DFT results

crystal  space group  functional  V_zz(Ag) [×10²¹ V/m²]  EFG asymmetry (Ag)
Ag2Sn3Se8  C2/m  r2SCAN+rVV10  -2.28  0.07